At the r2SCAN level, Zr<sub>4</sub>CS<sub>5</sub> (C2/m, no. 12) shows an E_above_hull of 44 meV per atom, an E<sub>coh</sub> of 6.18 eV atom⁻¹, a total density of states (TDOS) at E<sub>F</sub> of 0.34 per eV per atom, an unrenormalised electronic heat capacity coefficient of 7.9 mJ/(mol K²) and a density ρ of 4.58 g/cm3.
At the r2SCAN+rVV10 level, AsTeSe<sub>3</sub> (P2<sub>1</sub>/m, no. 11) shows an E_above_hull of 87 meV per atom, an E<sub>coh</sub> of 2.72 eV atom⁻¹, a total density of states (TDOS) at E<sub>F</sub> of 0.20 per eV per atom, an unrenormalised electronic heat capacity coefficient of 2.35 mJ/(mol K²), a density ρ of 5.56 g/cm3 and a formation energy E<sub>f</sub> calculated with spin–orbit coupling (SOC) of 0.013 eV atom⁻¹.
At the r2SCAN level, La4Ga2C (I4/mmm) shows an E_above_hull of 77 meV per atom, an E<sub>coh</sub> of 4.57 eV atom⁻¹, a total density of states (TDOS) at E<sub>F</sub> of 0.12 per eV per atom, an unrenormalised electronic heat capacity coefficient of 1.89 mJ/(mol K²) and a density ρ of 5.72 g/cm3.
According to r2SCAN, CuIr<sub>2</sub>Rh (C2/m, no. 12) has an E_above_hull of 49 meV per atom, an E<sub>coh</sub> of 5.87 eV atom⁻¹, a total density of states (TDOS) at E<sub>F</sub> of 0.72 per eV per atom, an unrenormalised electronic heat capacity coefficient of 6.76 mJ/(mol K²), a density ρ of 16.89 g/cm3 and a formation energy E<sub>f</sub> calculated with spin–orbit coupling (SOC) of 0.019 eV atom⁻¹.
At the r2SCAN+rVV10 level, amorphous Ga50Ge30W20 oxide (remark: a learned potential made the glass) shows a vibrational entropy at 300 K of 2.41 k_B per atom and a ZPVE of 74.9 meV per atom.
According to r2SCAN, Zn<sub>2</sub>RuSc<sub>3</sub> (Cmmm, no. 65) has an E_above_hull of 1 meV per atom, an E<sub>coh</sub> of 4.07 eV atom⁻¹, a total density of states (TDOS) at E<sub>F</sub> of 0.43 per eV per atom, an unrenormalised electronic heat capacity coefficient of 6.00 mJ/(mol K²) and a density ρ of 5.72 g/cm3.
At the r2SCAN level, IrNiLaCa (Amm2, no. 38) shows an E_above_hull of 35 meV per atom, an E<sub>coh</sub> of 4.88 eV atom⁻¹, a total density of states (TDOS) at E<sub>F</sub> of 0.40 per eV per atom, an unrenormalised electronic heat capacity coefficient of 3.76 mJ/(mol K²), a density ρ of 7.75 g/cm3 and a formation energy E<sub>f</sub> calculated with spin–orbit coupling (SOC) of -0.418 eV atom⁻¹.
According to r2SCAN, GaInPd<sub>2</sub>Ba (P4/nmm, no. 129) has an E_above_hull of 75 meV per atom, an E<sub>coh</sub> of 3.76 eV atom⁻¹, a total density of states (TDOS) at E<sub>F</sub> of 0.55 per eV per atom, an unrenormalised electronic heat capacity coefficient of 6.45 mJ/(mol K²) and a density ρ of 7.68 g/cm3.
At the r2SCAN+U level, Li<sub>5</sub>Mn<sub>3</sub>P<sub>4</sub>O<sub>16</sub> (Pm, no. 6) shows an E_above_hull of 16 meV per atom, a total density of states (TDOS) at E<sub>F</sub> of 0.13 per eV per atom, an unrenormalised electronic heat capacity coefficient of 8.4 mJ/(mol K²) and a density ρ of 3.32 g/cm3.
At the PBEsol+DMFT level, Al<sub>6</sub>Ga<sub>2</sub>Co (P-62m, no. 189) shows a γ of 5.571 mJ/(mol K²).
According to PBEsol+DMFT, 1T-VS<sub>2</sub> has a γ of 7.623 mJ/(mol K²).
According to PET-OMAD-S (machine-learned potential), Sn<sub>3</sub>ZrO<sub>8</sub> (Immm, no. 71) has a direction-averaged CLTE at 300 K of 3.963 10⁻⁶/K, an overall Grueneisen parameter (T = 300 K) of 0.850, an isobaric heat capacity C<sub>p</sub> at T = 300 K of 230.4 J/(mol K) and an entropy at 298.15 K of 227.5 J/(mol K).